Simulation summary

PBEsol predicts that Na2RbSbO4 [I-42m] (ε_biax = +2% in the (001) plane) has a static dielectric constant of 7. r2SCAN predicts that sulvanite-type TaCu3S4 [P-43m] has a static dielectric constant of 6. r2SCAN predicts that Be2CdS2Se [Imm2] (under uniaxial strain of -1.6% in the [100] direction) has a static dielectric constant of 9. PBEsol predicts that Al2InSc2N5 [C2/m] (ε_biax = +1% in the (001) plane) has a static dielectric constant of 47. r2SCAN predicts that SrZrO3 [Pnma] (+2% biaxial strain in the (001) plane) has a static dielectric constant of 43. In experiments on unstrained SrZrO3 (perovskite, Pnma), the static permittivity is 30 (ceramic). PBEsol gives Be2TeO [Cm] a static dielectric constant of 9. r2SCAN predicts that Ca10P6O24Se [P-3] has a static dielectric constant of 14. r2SCAN+U and HSE06 gives Fe4DyBaO7 [P1] a static dielectric constant of 19. PBEsol gives AgCd2GaSe2S2 [Fmm2] (remark: doubtful) a static dielectric constant of 11. r2SCAN predicts that beta-Ca3N2 has a static dielectric constant of 16. r2SCAN gives TiSrSi3O9 [P-6c2] a static dielectric constant of 11. r2SCAN gives Cd4BeS5 [I-4] a static dielectric constant of 9.